Simulation summary

With HSE06 hybrid DFT, we obtain for MgMn₅Ti(PO₄)₆ in P1, #1 a calculated bandgap of 2.03 eV. With HSE06 hybrid DFT, we obtain for NaYBi₂O₆ in R3, #146 a calculated bandgap of 1.88 eV. Calculations on W₃Co₂Al₃ in P6̄2m, #189 (-1.2% equibiaxial strain in (112̄0)) with HSE06 hybrid DFT yield a calculated bandgap of 0.00 eV. Calculations on LaGa₃Al₂ in P3̄m1, #164 with HSE06 hybrid DFT yield a calculated bandgap of 0.00 eV. With HSE06 hybrid DFT, we obtain for BaScGeF in P4/nmm, #129 (at the lattice parameters of BaScSiF) a calculated bandgap of 1.39 eV. Calculations on TiNb₃CN₃ in P3m1, #156 (-0.8% equibiaxial strain in (0001)) with r2SCAN+rVV10 yield a calculated bandgap of 0.00 eV. Calculations on Ni₅AgIn₉ in P31m, #157 with HSE06 hybrid DFT yield a calculated bandgap of 0.00 eV. With DFT (PBEsol), we obtain for TiNi₂As₂ in P3̄m1, #164 a calculated bandgap of 0.00 eV. With r2SCAN meta-GGA, we obtain for La₂Pd₄CuZn₃ in P4̄m2, #115 a calculated bandgap of 0.00 eV. Experiment gives YN (Fm-3m) a band gap of 1.5 eV. Calculations on rock-salt YN in Fm-3m (on the r2SCAN structure) with CAM-B3LYP yield a calculated bandgap of 3.88 eV. Calculations on Mg₂HgZnTeS₃ in Cm, #8 with M06-2X yield a calculated bandgap of 4.53 eV. With HSE06 hybrid DFT, we obtain for SrCaO(O₂) in P4/nmm, #129 a calculated bandgap of 4.51 eV.